First-principles data

With PET-OMat-S (machine-learned potential), we obtain for Mg2AsI (space group P3m1) a conventional cell volume of 109.1 Å³ and a number of formula units Z of 1.